Simulation summary

According to r2SCAN, the HfPdGe(100) surface in P21/m (Hf-terminated, with Pd beneath) has a surface formation energy of 2.2 J/m2.
At the r²SCAN+rVV10 level, the GeTe3(103) surface in P4/mmm (remark: perhaps lowered by a distortion) shows a surface formation energy of 0.3 J/m2.
According to HSE06, the (110) surface of Ca2AgIn in Fm-3m (5.3 Å film) (remark: doubtful: it includes the strain energy of another functional's geometry) has a surface formation energy of 0.6 J/m2.
At the r2SCAN level, the Sr4Ga10Ge13(211) surface in I-43m shows a surface formation energy of 0.8 J/m2.
According to r2SCAN, the perovskite PbRuO3(011) surface in Pnma has a surface formation energy of 0.8 J/m2.
At the r2SCAN level, the Bi6IrO12(11-20) surface in R-3 shows a surface formation energy of 0.3 J/m2.
According to r2SCAN, the (-111) surface of Sn8Si4TeSe5S10 in P1 has a surface formation energy of 0.2 J/m2.
At the r2SCAN level, the Ti5NbPt2(001) surface in P-4m2 (terminated by a half layer of Ti, with Ti2Pt beneath) shows a surface formation energy of 2.4 J/m2.
At the r²SCAN+rVV10 level, the tetragonal AGS(211) surface shows a surface formation energy of 0.7 J/m2.
At the r²SCAN+rVV10 level, the NdBi3S6(10-2) surface in P21/m shows a surface formation energy of 0.5 J/m2.
According to r2SCAN, the Zr2Ag(001) surface in I4/mmm (terminated by a half layer of Ag, with Zr beneath) has a surface formation energy of 1.4 J/m2.
According to r²SCAN+rVV10, the (100) surface of SnGe3Te4 in Pmmm (ending in half a plane of Ge2Te2 over SnGeTe2) has a surface formation energy of 0.4 J/m2.